Task: estimate the PET-OMAD-S+D3(BJ) (machine-learned potential) result for In3GaP3As in No. 6.
Answer: unit-cell volume 191.5 Å³ and number of formula units Z 1

Q: What does LDA give for Mg2Zn2S3Se in No. 35?
A: The unit-cell volume is 335.1 Å³, the number of atoms in the cell is 16 and the volume per atom is 20.94 Å³.

Task: estimate the PBE result for Ag3Au3Sn2 in No. 166.
Answer: unit-cell volume (hexagonal axes) 476.1 Å³ and number of atoms in the cell 24

Task: estimate the r2SCAN result for Rb3SbO4 in I-42m.
Answer: unit-cell volume 366.7 Å³ and number of formula units Z 2

Q: What does SevenNet-0 (machine-learned potential) give for IrSbP in No. 14?
A: The unit-cell volume is 230.7 Å³ and the number of formula units Z is 4.

Q: What does r2SCAN+U give for Li2FeO2 in No. 137?
A: The unit-cell volume is 99.30 Å³ and the number of formula units Z is 2.

Q: What does SOGGA11-X give for CsRb2KI4 in Cmmm?
A: The unit-cell volume (16 atoms) is 806.8 Å³ and the volume per atom is 50.43 Å³.

Task: estimate the HSE03 result for Rb2V2Br3Cl3 in No. 6 (remark: not the ground state).
Answer: unit-cell volume 299.2 Å³ and number of formula units Z 1

Q: What does PET-OMat-S (machine-learned potential) give for TaAu5 in No. 123?
A: The unit-cell volume is 107.3 Å³ and the number of formula units Z is 1.

Q: What does r2SCAN+SOC give for CaAuP in No. 63?
A: The unit-cell volume is 248.3 Å³, the number of atoms in the cell is 12 and the volume per atom is 20.69 Å³.

Task: estimate the EAM (force field) result for W7Co6 in No. 166.
Answer: unit-cell volume (hexagonal axes, Z = 3) 552.0 Å³

Q: What does r2SCAN give for Ga2Ti3O8 in No. 166?
A: The unit-cell volume (hexagonal axes) is 968.0 Å³ and the number of formula units Z is 6.

Task: estimate the HSE06 result for TiHfTaGe6 in No. 3.
Answer: unit-cell volume 147.1 Å³, number of formula units Z 1 and volume per atom 16.34 Å³

Q: What does mBEEF give for KSeO4 in P-1?
A: The unit-cell volume is 211.9 Å³ and the number of atoms in the cell is 12.

Task: estimate the r2SCAN+rVV10 result for Sr2SnSe4 in No. 122.
Answer: unit-cell volume (28 atoms) 969.4 Å³

Q: What does r2SCAN give for Li8GdAg in No. 12?
A: The unit-cell volume is 853.2 Å³, the number of atoms in the cell is 40 and the volume per atom is 21.33 Å³.